With r²SCAN, we obtain for bismuth magnesium titanate (P1, No. 1) a bulk modulus divided by modulus of rigidity of 1.69, a longitudinal wave velocity of 3.90 km s⁻¹, a transverse sound velocity of 2.24 km s⁻¹, an average sound velocity of 2.49 km s⁻¹, a Debye temperature (ΘD) of 310 K and an amorphous limit of the lattice thermal conductivity of 0.82 W/m·K. Calculations on MAX-phase Ti₂GaN with r²SCAN yield a bulk modulus B0 of 171 GPa. When it is measured, the bulk modulus is 189 GPa (anvil cell compression). With r²SCAN+rVV10, we obtain for Pm-3m Ba₃SnO(100) grown on Pnma AlO₂H(100) a minimum distance across the interface d_min of 1.01 Å and an interface dipole Δ of 0.60 eV. With HSE, we obtain for NpH2 (Fm-3m) (+2.4% biaxial strain in the (001) plane, other dimensions held) (remark: not the ground state) a D(E) averaged from about 0.2 eV below to about 0.2 eV above EF of 0.454 states/eV per atom, a spin polarisation in the vicinity of the Fermi level of 54.73 % and a maximum spin magnetic moment on a single atom of 2.995 μB.